First-principles data

Compound & Space group & Case & Method & Remark & Result \\
\hline
LaNiRhSnAs & P4/nmm, No. 129 & - & DFT (r2SCAN) & - & nearest neighbours (Rh–As) 2.45 Å; nearest neighbours (Ni–As) 2.46 Å; nearest neighbours (Rh–Sn) 2.67 Å; nearest neighbours (La–Ni) 3.16 Å \\
Ti5O(110) surface & C2/c, No. 15 & - & DFT (r2SCAN) & - & surface energy 2.26 J/m2 \\
Au(001) coating on ZrSiO4(100) & - & - & r2SCAN+rVV10 with HSE06 band edges & - & electron barrier 2.56 eV \\
C8H17NO2 & P21, No. 4 & - & r2SCAN+rVV10 & - & field gradient Vzz (N) -2.86 ×10²¹ V/m²; field gradient's asymmetry (N) 0.80; quadrupole coupling size (N) 1.41 MHz; highest NQR line (N) 1.34 MHz \\
HgCd4Se2Te3 & R3m, No. 160 & - & TPSS & doubtful: the gap is so narrow that the bands may be crossed or inverted & calculated smallest direct gap 0.138 eV \\
La2GeBr2 & R-3m & - & hybrid DFT (HSE06) & - & calculated least direct gap 0.86 eV; calculated band gap with spin-orbit coupling 0.68 eV \\
MgAs3P & Pc, No. 7 & - & TPSS & - & volume 22.7 Å³/atom \\
Ba(AsF6)F & P-1 & interstitial F & r2SCAN with HSE06 band edges & - & transition level above valence band (+1/0) 1.34 eV; transition level below conduction band (+1/0) 5.05 eV; transition level above valence band (0/-1) 2.20 eV; transition level below conduction band (0/-1) 4.19 eV \\
Zn3CrN4 & Pmn21, No. 31 & at 300 K & DFT (r2SCAN) & - & median free path (heat carriers) 350 nm; median speed (heat carriers) 3.2 km/s; median lifetime (heat carriers) 69 ps \\
CH4N2Se & P21212, No. 18 & at 3 GPa & r2SCAN+D3(BJ) & - & hole mass (harmonic mean over directions) 0.914 m_e \\
TiRhBi & F-43m, No. 216 & - & DFT (r2SCAN) & - & mean on site force constant (Ti) 126 N/m; mean on site force constant (Rh) 179 N/m; mean on site force constant (Bi) 190 N/m \\
Ba2SiTe2Se2 & P21/m & - & r2SCAN+rVV10 & - & mean Bader charge (Ba) 1.46 e; mean Bader charge (Si) 1.63 e; mean Bader charge (Te) -0.99 e; mean Bader charge (Se) -1.28 e \\
Ag6InGa8 & R-3, No. 148 & - & DFT (r2SCAN) & - & colour CIELAB (L*) 91; colour CIELAB (a*) 0.00; colour CIELAB (b*) 0.00; colour CIELAB (C*) 0.00 \\
Pd3InBi2 & Cmcm, No. 63 & - & DFT (r2SCAN) & - & mean Bader charge (Pd) -0.49 e; mean Bader charge (In) 0.66 e; mean Bader charge (Bi) 0.41 e \\
cubic BaFeO3 & Pm-3m, No. 221 & +2.4% biaxial strain in the (111) plane & PBEsol+DMFT & - & largest lasting moment of a d shell in the paramagnet 3.860 μB; largest instantaneous moment of a d shell 4.009 μB \\
Ag4TiTe4 & I-42m, No. 121 & - & r2SCAN+rVV10 & - & formation energy -0.28 eV/atom \\